Within HSE06, a pair made of substitutional magnesium and a carbon self-interstitial in carbon (C) (space group No. 227) is found to have a binding energy of the complex (EF at the CBM, energy released on pairing) of 1.57 eV.
AgCd(SO4)2 (space group No. 12) was studied in HSE06, where its calculated minimum direct energy gap equals 1.78 eV.
A hafnium self-interstitial in Hf3SnO8 (hafnium tin oxide) (space group No. 3) (growth conditions most conducive to defect formation) was studied in r2SCAN with HSE06 band edges (remark: further charges may be stable), where its defect formation energy of the +3 charge state for EF at the valence band edge equals -4.46 eV and its defect formation energy of the +2 charge state for EF at the valence band edge equals -1.70 eV.
InB4NP4 (space group No. 160) was studied in HISS, where its N(E) within ~0.2 eV of EF equals 0.111 states/eV per atom.
HgH4TeO6 (space group Pna21) was studied in r2SCAN+rVV10, where its elastic stiffness C44 equals 18.7 GPa, its elastic stiffness C55 equals 28.1 GPa and its elastic stiffness C66 equals 18.9 GPa.
C3H3IN2O3 (space group No. 11) was studied in HSE06+D3 (remark: doubtful), where its harmonic mean of the directional hole effective masses equals 2.060 m₀.
SrAu2SiSe4 (space group No. 23) was studied in r2SCAN+rVV10, where its E_f equals -0.78 eV/atom.
Bi4CoFe3O12 (space group P1) was studied in r2SCAN+U, where its electron effective mass m* equals 13.00 m₀.
Within r2SCAN, intermetallic MgZr4Pd (space group No. 123) is found to have an average volume of magnesium atoms by Bader partitioning of 10.3 Å^3, an average volume of zirconium atoms by Bader partitioning of 23.2 Å^3 and an average volume of palladium atoms by Bader partitioning of 23.6 Å^3.
RaZnOSe (space group Cmcm) was studied in HSE06, where its calculated energy gap equals 2.64 eV.
Within PBEsol+DMFT, intermetallic ZrCoHg (space group No. 189) is found to have a maximum long-time d-shell magnetic moment in the paramagnetic phase of 0.373 μ_B, a largest instantaneous d-shell magnetic moment of 1.454 μ_B and a quasiparticle mass enhancement of 1.350.
Rb3TiSe3 (rubidium titanium selenide) (space group No. 12) was studied in r2SCAN+rVV10, where its mean Bader charge on rubidium atoms equals 0.79 e, its mean Bader charge on titanium atoms equals 1.48 e and its mean Bader charge on selenium atoms equals -1.29 e.
Within r2SCAN+rVV10, LiH4IO6·H2O (space group No. 2) is found to have an elastic stiffness C44 of 27.2 GPa, an elastic stiffness C55 of 18.7 GPa, an elastic stiffness C66 of 20.3 GPa, an elastic stiffness C14 of 5.9 GPa, an elastic stiffness C15 of -5.2 GPa and an elastic stiffness C16 of -9.0 GPa.
Y3Mg3Au2Zn (space group P-62m) was studied in r2SCAN, where its λ at the reflectance dip equals 460 nm and its reflectivity at the dip equals 57 %.
AuPbAs (gold lead arsenide) (space group No. 198) was studied in r2SCAN, where its volume per atom equals 23.8 Å^3/atom.
NbPtSi (space group Pnma) was studied in r2SCAN, where its E_f equals -0.86 eV/atom.